Simulation summary

| Formula | Symmetry | Theory | Shear modulus (Hill average) [GPa] | Young's modulus (Hill average) [GPa] | Poisson's ratio (Hill average) | Longitudinal speed of sound in a polycrystal [km/s] | Transverse speed of sound in a polycrystal [km/s] | Elastic Debye temperature [K] |
|---|---|---|---|---|---|---|---|---|
| CHf3N3Ti | #25 | DFT-PBEsol | 180.7 | 443.9 | 0.228 | 6.572 | 3.901 | 575.9 |
| IrMo3Ta4 | #47 | PET-MAD-S 1.6 (machine-learned potential) | 93.49 | 242.2 | 0.295 | 4.612 | 2.485 | 324.4 |